First-principles data

- Ni₂BaS₄ (P2₁/m, monoclinic), at 300 K: r2SCAN median free path (heat carriers) 42 nm, median speed (heat carriers) 2.2 km/s, median lifetime (heat carriers) 17 ps
- ScYSrTe₄ (P2/m, monoclinic), at 300 K: r²SCAN+rVV10 median free path (heat carriers) 22 nm, median speed (heat carriers) 1.6 km/s, median lifetime (heat carriers) 15 ps